According to DFT-r2SCAN, LiMgAuSn [F-43m] has a shortest Li–Mg distance of 2.87 Å, a shortest Li–Sn distance of 2.87 Å and a shortest Mg–Au distance of 2.87 Å.

According to r2SCAN+rVV10, the 2D heterostructure W0.25Mo0.75S2/PtSTe has a binding energy between the layers of 16.2 meV Å⁻², an interlayer spacing of 3.65 Å and a potential step due to the interface dipole of 0.131 eV.